Computed values

cadmium beryllium selenide CdBeSe2 [Pna2_1]
functional: r2SCAN+rVV10
cell volume V (Z = 4): 352.0 Å³
volume per atom: 22.00 Å³